Computed values

- hcp Ba in P6_3/mmc, started as Cmcm: DFT (PBEsol) lowest optical phonon at the zone centre (negative if imaginary) 27.87 cm⁻¹, mean linear thermal expansion coefficient at 300 K 17.85 10⁻⁶/K, thermal expansion coefficient across the c axis at 300 K 16.82 10⁻⁶/K, thermal expansion coefficient along the c axis at 300 K 19.91 10⁻⁶/K, mean Grüneisen parameter at 300 K 0.608, heat capacity at constant pressure at 300 K 26.20 J/(mol K) [measured: heat capacity 26.4 J/(mol K) (II, 298 K); Ba (Im-3m): linear thermal expansion coefficient 18 10⁻⁶/K (350 K); Ba (bcc, Im-3m): linear thermal expansion coefficient 19 10⁻⁶/K (273 to 373 K), Grüneisen parameter 0.86]
- K6PdF12 in R-3: DFT (r2SCAN) energy above hull 66 meV/atom, cohesive energy 3.34 eV/atom, states at Fermi level 0.65 per eV per atom, unenhanced Sommerfeld coefficient 29.3 mJ/(mol K²), density 2.64 g/cm³